First-principles data

According to DFT-PBEsol, the sodium bismuth oxide NaBiO$_2$ (space group R-3m, no. 166) has a unit cell volume (hexagonal axes, 12 atoms) of 180.0 Å³. According to PBEsol+D3(BJ), CuCsGeF$_6$ (space group P312, no. 149) has a unit cell volume of 160.1 Å³ and a number of formula units Z of 1. At the LAK level, A15 RhV$_3$ shows a unit cell volume (8 atoms) of 111.2 Å³. According to DFT-PBE, Hf2TiCN2 (space group I4/mmm) has a unit cell volume of 136.7 Å³ and a number of atoms in the cell of 12. At the DFT-PBEsol level, VCaNO$_2$ (space group I4/mcm, no. 140) shows a unit cell volume of 210.0 Å³ and a number of atoms in the cell of 20. At the PET-OMat-S (machine-learned potential) level, Sb (space group Pm-3m) shows a unit cell volume of 29.62 Å³ and a number of atoms in the cell of 1. At the DFT-r2SCAN level, the cobalt rhodium telluride CoRhTe$_6$ (space group R-3, no. 148) shows a unit cell volume (hexagonal axes, Z = 3) of 580.8 Å³. According to SCAN, β-AlLi (space group Fd-3m, no. 227) has a unit cell volume of 252.5 Å³ and a number of formula units Z of 8. At the DFT-PBEsol level, the iron beryllium boride Fe$_2$BeB$_2$ (space group P4/mbm, no. 127) shows a unit cell volume (10 atoms) of 75.90 Å³ and a volume per atom of 7.590 Å³. According to DFT-r2SCAN, the barium iron oxide Ba$_2$FeO$_4$ (space group C2/m, no. 12) has a unit cell volume of 451.4 Å³, a number of atoms in the cell of 28 and a volume per atom of 16.12 Å³. At the DFT-PBE level, ordered In$_{0.75}$Ga$_{0.25}$N (space group Pm, no. 6) shows a unit cell volume (8 atoms) of 118.9 Å³. According to DFT-r2SCAN, Hf$_{10}$C$_6$As$_5$ (space group P-6m2, no. 187) has a unit cell volume of 324.9 Å³ and a number of formula units Z of 1. According to DFT-r2SCAN, PtO$_2$F (space group C222$_1$, no. 20) (remark: doubtful: two programs disagree under PBEsol) has a unit cell volume of 216.3 Å³, a number of atoms in the cell of 16 and a volume per atom of 13.52 Å³. At the r2SCAN+D3(BJ) level, YB$_2$C (space group Pbam, no. 55) shows a unit cell volume (Z = 4) of 170.3 Å³. According to DFT-PBEsol, Cd$_2$Hg$_2$SeTe$_3$ (space group Fmm2, no. 42) has a unit cell volume of 1053 Å³ and a number of formula units Z of 4. According to r2SCAN+rVV10, H$_4$GeNI$_3$ (space group R3, no. 146) (remark: doubtful: it relaxed to a cell whose proportions differ from the given one's by over 8%) has a unit cell volume (hexagonal axes, 27 atoms) of 618.1 Å³. According to DFT-r2SCAN, RhC6N6H3 (space group P-31m) has a unit cell volume of 218.0 Å³ and a number of atoms in the cell of 16. According to DFT-r2SCAN, the lanthanum nickel phosphide LaNi$_8$P$_2$ (space group C2/m, no. 12) has a unit cell volume (22 atoms) of 274.8 Å³. At the PET-OMat-S (machine-learned potential) level, Cd$_2$PbSiBi$_4$ (space group I-42m, no. 121) shows a unit cell volume (Z = 2) of 611.6 Å³. According to DFT-HSE06, CoAl2 (space group Fm-3m) has a unit cell volume of 174.7 Å³ and a number of formula units Z of 4. According to r2SCAN+rVV10, the yttrium zirconium telluride YZr$_2$Te$_3$ (space group P-62m, no. 189) has a unit cell volume (6 atoms) of 153.6 Å³. At the DFT-r2SCAN level, the sodium strontium ruthenium silicide NaSr$_2$Ru$_2$Si$_2$ (space group I4/mmm, no. 139) shows a unit cell volume (14 atoms) of 363.4 Å³. At the r2SCAN+D4 level, Li2RbH3 (space group Immm) shows a unit cell volume (12 atoms) of 157.0 Å³. According to PET-OMAD-S (machine-learned potential), AuAg3Sn4 (space group P2/m) has a unit cell volume (Z = 1) of 179.9 Å³ and a volume per atom of 22.49 Å³.